compound & space group & case & functional & result \\
\hline
triclinic V$_{2}$O$_{3}$F$_{3}$ & P1 & - & r2SCAN+U & Neel temperature 15 K; mean field temperature 21 K; Curie Weiss temperature -15 K; magnon bandwidth 13 meV; fastest magnon speed 5.5 km/s; slowest magnon speed 2.2 km/s \\
BaHo2S4 & Pnma & - & r2SCAN+rVV10 & mean Bader charge (Ba) 1.48 e; mean Bader charge (Ho) 1.98 e; mean Bader charge (S) -1.36 e \\
CsAuSe2S & C2/c & - & r2SCAN+rVV10 & mean Bader charge (Cs) 0.83 e; mean Bader charge (Au) -0.09 e; mean Bader charge (Se) -0.17 e; mean Bader charge (S) -0.39 e \\
cubic YbIr & Pm$\bar{3}$m & - & r²SCAN & states at the Fermi level per eV per atom of its element (Yb 5d) 0.30; states at the Fermi level per eV per atom of its element (Yb 4f) 2.47; states at the Fermi level per eV per atom of its element (Ir 5d) 0.43 \\
monoclinic Mn$_{2}$CrSbS$_{6}$ & Cc & - & r2SCAN+rVV10 & volume 20.3 Å³/atom \\
rhombohedral BiInSe$_{3}$ & R3m & - & r2SCAN+rVV10 & shear modulus 14.8 GPa; Young's modulus 38.9 GPa; Poisson ratio 0.31; density 6.85 g/cm³; hydrostatic bulk modulus 30.7 GPa; universal anisotropy index 0.93 \\
orthorhombic EuScZn$_{4}$ & Pmmm & - & PET-OMat-S (machine-learned potential) & lowest optical phonon at the zone centre (negative if imaginary) 82.98 cm⁻¹ \\
Zn$_{0.111}$Mg$_{0.889}$Te & F$\bar{4}$3m & random substitutional alloy & r2SCAN+rVV10 & volume 32.8 Å³/atom \\